Computed values

r2SCAN run on monoclinic Al3Ag8 in C2/m finished: calculated energy band gap = 0.00 eV
HSE06 run on trigonal Sn3Ti2HfB2O9N2 in P312 finished: calculated minimum direct band gap = 2.89 eV, calculated electronic band gap Eg with SOC included = 2.50 eV